Computed values

Calculations on MgCu2-type LaAl2 with DFT (PBE) yield a volume of the unit cell of 541.8 Å³, a number of formula units Z of 8 and a volume per atom of 22.58 Å³.
Calculations on Ta3V14S32 (space group P3m1) with r2SCAN meta-GGA yield a unit cell volume of 912.4 Å³ and a number of atoms in the cell of 49.
With DFT-LDA, we obtain for TlSbS3 (space group Cmc21) a volume of the conventional unit cell (Z = 4) of 457.4 Å³.
With AM05, we obtain for NaO (space group P63/mmc) a unit cell volume (4 atoms) of 67.24 Å³.
Calculations on Ca2NCl (space group R-3m) with r2SCAN meta-GGA yield a unit cell volume (hexagonal axes, Z = 3) of 227.2 Å³ and a volume per atom of 18.93 Å³.
With r2SCAN meta-GGA, we obtain for A15 V3Ga (space group Pm-3n) a volume of the unit cell (8 atoms) of 107.4 Å³.
Calculations on chalcopyrite AgAlSe2 with r2SCAN+rVV10 yield a cell volume of 388.3 Å³ and a number of formula units Z of 4.
Calculations on ScAlTa2O8 (space group I-4) with SevenNet-l3i5 (machine-learned potential) yield a volume of the conventional unit cell of 251.6 Å³ and a number of formula units Z of 2.